{"compound": "CaCoRhP2", "space_group": "No. 119", "method": "r2SCAN", "shear modulus [GPa]": 81.7, "Young's modulus [GPa]": 200, "Poisson ratio": 0.22, "density [g/cm³]": 5.85, "hydrostatic bulk modulus [GPa]": 119, "universal anisotropy index": 0.10}
{"compound": "ZrTiIr", "space_group": "Imma", "method": "r2SCAN", "shear modulus [GPa]": 83, "Young's modulus [GPa]": 216}
{"compound": "FeCo3Ge", "space_group": "R-3m", "method": "r2SCAN", "shear modulus [GPa]": 97, "Young's modulus [GPa]": 252}
{"compound": "C14H22O8P2S2", "space_group": "No. 2", "method": "r²SCAN+rVV10", "shear modulus [GPa]": 5.7, "Young's modulus [GPa]": 15.1, "Poisson ratio": 0.32, "density [g/cm³]": 1.62, "hydrostatic bulk modulus [GPa]": 12.9, "universal anisotropy index": 2.4}